First-principles data

At the DFT (r2SCAN) level, V<sub>8</sub>Al<sub>7</sub> (P4<sub>2</sub>/mnm, No. 136) shows a cohesive energy of 4.40 eV/atom, a states at Fermi level of 0.70 per eV per atom, an unenhanced Sommerfeld coefficient of 24.8 mJ/(mol K²) and a density of 4.60 g/cm³.
At the r²SCAN+rVV10 level, LaSbSe (Imm2, No. 44) shows a cohesive energy of 5.00 eV/atom, a states at Fermi level of 0.06 per eV per atom, an unenhanced Sommerfeld coefficient of 0.39 mJ/(mol K²), a density of 6.73 g/cm³ and a formation energy with spin-orbit coupling of -1.758 eV/atom.